DFT results

| compound | functional | direction-averaged plasma frequency [eV] |
|---|---|---|
| ZrSi2-type titanium digermanide | r2SCAN, from the Fermi surface | 2.99 |